Simulation summary

| formula | functional | remark | valence offset (film less substrate) [eV] | conduction offset (film less substrate) [eV] |
|---|---|---|---|---|
| C2/m Ga4GeO8(20-1) on Pnma BaSi2O5(100) | r2SCAN+rVV10 with HSE06 band edges | - | -0.59 | -3.03 |
| BaMg2As2(0001) [P-3m1] on top of MgSiAs2(100) [I-42d] | r2SCAN+rVV10 with HSE06 band edges | - | -0.07 | -0.25 |
| CaF2(111) [Fm-3m] on top of La2SiO5(010) [P21/c] | r2SCAN+rVV10 with HSE06 band edges | - | -2.98 | 0.273 |
| F-43m AlAs(110) on P-4m2 AlGaAs2(112) [zincblende (110)], fit 4 | r2SCAN+rVV10 with HSE06 band edges | this method missed its lab check | -0.30 | -0.07 |
| P63mc InN(10-10) on C2/c SrSiO3(100), fit 2 | r2SCAN+rVV10 with HSE06 band edges | - | 2.21 | -3.56 |
| F-43m ZnS(110) on Pnma Sb2S3(100) | r2SCAN+rVV10 with HSE06 band edges | - | -0.29 | 1.33 |
| Si3N4(11-20) [P63/m] on top of PbS(110) [Fm-3m], lattice match 3 | r2SCAN+rVV10 with HSE06 band edges | - | -3.02 | 2.33 |
| R-3m CsICl2(01-12) on F-43m ZnS(110) | r2SCAN+rVV10 with HSE06 band edges | - | -0.577 | -0.775 |